First-principles data

According to r²SCAN, Zr12Zn3Al (P4/mmm) has a spectral reflectance R(λ) at 450 nm of 54 %, a spectral reflectance R(λ) at 550 nm of 58 %, a spectral reflectance R(λ) at 633 nm of 60 % and a spectral reflectance R(λ) at 650 nm of 60 %.